When the (001) surface of Zr2PdGa3 (Cm) is calculated with r2SCAN meta-GGA, the adsorption energy of intact N<sub>2</sub> (r²SCAN) is -0.77 eV.